Simulation summary

Formula & Space group & Functional & Cell volume [Å³] & Number of atoms in the cell & Volume per atom [Å³] \\
\hline
BaMo2As2 & I4/mmm & RPBE & 230.7 & 10 & 23.07 \\